PBEsol run on potassium hydride (Fm-3m), constrained to the RbH lattice finished: electron effective mass m* = 0.52 m_0
r2SCAN+U run on LiCrGeO₄ (P2/m) finished: computed Eg^dir = 2.76 eV
r2SCAN with the coupling to phonons run on LaAg₂Si₂ (I4/mmm) finished: r2SCAN Sommerfeld coefficient = 3.76 mJ/(mol K²)
r²SCAN run on Ba₂Pt₂In (C2/c), element: H finished: average binding energy Eb of H in the voids of the host lattice = 0.60 eV per atom, volumetric strain ΔV/V0 due to filling with H = 25.3 %, inserted H per f.u. = 2, energy above competing phases after full H insertion = -17 meV atom⁻¹
HSE06+D3 run on α-diiron trioxide (R-3c) finished: maximum magnetic moment on an individual atom = 3.92 Bohr magnetons, μ_0M_s = 0.00 T, lowest energy among non-FM spin configurations, referenced to FM = -256 meV per magnetic atom; vs experiment: ordered moment 4.9 μB (hematite, for Fe, bulk), saturation magnetisation 0.003 T (α, weak moment of canted antiferromagnet)
r²SCAN run on beryllium chromate (I-4) finished: bulk modulus = 12 GPa
PBE+D3(BJ) run on β-zirconium nitride bromide, nanosheet, 3 layers thick finished: cleavage energy Ecl = 0.3 J/m²
r²SCAN run on CaPtCd (Pnma) finished: crystallographic density Dx = 8.71 g cm⁻³, decomposition energy (negative if stable) = -19 meV atom⁻¹, E_coh = 3.74 eV per atom, electronic DOS g(EF) = 0.34 per eV per atom
r2SCAN with spin-orbit coupling, by independent particles and with the shift to HSE06's gap, where absorption reaches 1 per μm run on m-disilver dimolybdate, gap: HSE06, wavelength: 589, thickness: 500 finished: photon energy at α = 1 × 10⁴ cm⁻¹ including spin-orbit coupling (SOC) = 3.18 eV
r²SCAN run on NbTc3 (P63/mmc) finished: magnetic moment per atom = 0.0 μ_B/atom
r²SCAN run on HfZr₂N₃ (I4/mmm) finished: density of states within about 0.2 eV of the Fermi energy = 0.291 states/eV per atom, ħω_p (directional average) = 7.146 eV, basal-plane Drude plasma energy ħω_p = 8.082 eV, bare c-axis plasma frequency ωp,c = 4.749 eV, ρ0λ averaged over transport directions = 8.860 10⁻¹⁶ Ω m², ab-plane ρ × λ = 7.320 10⁻¹⁶ Ω m²
PBE run on Li₂AgAuPd₂O₄ (Pmm2), (2,2) superlattice finished: volume = 13 Å^3/atom